Computed values

With HSE06, we obtain for C₂₂H₂₈Cd₃N₂O₁₄P₂ (P1̄, triclinic) a calculated Eg (direct) of 4.79 eV and a calculated electronic band gap Eg with SOC included of 4.79 eV.

With HSE06, we obtain for Si₄ON₄H₂ (Cmc2₁, orthorhombic) a calculated Eg (direct) of 6.39 eV.

Calculations on Li₂GeSe₃ (Imm2, orthorhombic) with HSE06 yield a calculated Eg (direct) of 1.61 eV and a calculated electronic band gap Eg with SOC included of 1.53 eV.

Calculations on C₁₂H₁₄AgN₇O₃ (C2/c, monoclinic) with HSE06 yield a calculated Eg (direct) of 3.24 eV and a calculated electronic band gap Eg with SOC included of 3.17 eV.

With HSE06, we obtain for MgHgS₂ (R3m, rhombohedral) a calculated Eg (direct) of 1.69 eV, a calculated electronic band gap Eg with SOC included of 1.68 eV and a calculated direct band gap with SOC of 1.68 eV.

Calculations on defect chalcopyrite zinc thiogallate with HSE06 yield a calculated Eg (direct) of 3.60 eV and a calculated electronic band gap Eg with SOC included of 3.57 eV.

When KH3Se2O6 (Pbcn) is measured, the optical gap is 4.9 eV (single crystal, 298 K, approximate value, optical absorption edge). With HSE06, we obtain for KH₃Se₂O₆ (potassium trihydrogen selenite) (Pbcn, orthorhombic) (structure relaxed with r2SCAN+rVV10) a calculated Eg (direct) of 6.08 eV.

Calculations on HfSe₂S (P2₁/m, monoclinic) with HSE06 yield a calculated Eg (direct) of 0.94 eV and a calculated electronic band gap Eg with SOC included of 0.70 eV.